Within r2SCAN+U, A-site-ordered perovskite BaLaCo2O6 is found to have a quadrupole coupling size (La) of 17.8 MHz, a highest NQR line (La) of 3.82 MHz, a field gradient Vzz (Co) of 14.3 ×10²¹ V/m², a field gradient's asymmetry (Co) of 0.00, a quadrupole coupling size (Co) of 145 MHz and a highest NQR line (Co) of 31.1 MHz.
Zr2CoIr2CuAl2 (P-4m2) was studied in r²SCAN, where its states at the Fermi level per eV per atom of its element (Zr 4d) equals 0.60, its states at the Fermi level per eV per atom of its element (Co 3d) equals 0.40, its states at the Fermi level per eV per atom of its element (Ir 5d) equals 0.40, its states at the Fermi level per eV per atom of its element (Cu 3d) equals 0.22 and its states at the Fermi level per eV per atom of its element (Al 3p) equals 0.37.
Electrons in PbPdO2 (Imma) was studied in r2SCAN + SOC (remark: The undoped crystal's own electrons and holes change the coefficient by 10 μV/K or more up to 10²⁰ per cm³ at 300 K, up to 10²⁰ at 600 K and up to 10²⁰ at 900 K, and the second set's often at heavier doping and lower temperature too. Those values, of which some even have their sign reversed, hang on the overlap, and on giving electrons and holes the same relaxation time. r2SCAN can close a real gap. HSE06 gives these bands a gap of 0.94 eV), where its Seebeck coefficient at 600 K (doping 1e+18 per cm³) equals 18 μV/K, its Seebeck coefficient at 600 K (doping 1e+19 per cm³) equals -1 μV/K, its Seebeck coefficient at 600 K (doping 1e+20 per cm³) equals -140 μV/K and its Seebeck coefficient at 600 K (doping 1e+21 per cm³) equals -109 μV/K.
Holes in YAgMo2O8 (C2/m) was studied in HSE06 + SOC, where its Seebeck coefficient at 900 K (doping 1e+18 per cm³) equals 763 μV/K, its Seebeck coefficient at 900 K (doping 1e+19 per cm³) equals 564 μV/K, its Seebeck coefficient at 900 K (doping 1e+20 per cm³) equals 366 μV/K and its Seebeck coefficient at 900 K (doping 1e+21 per cm³) equals 166 μV/K.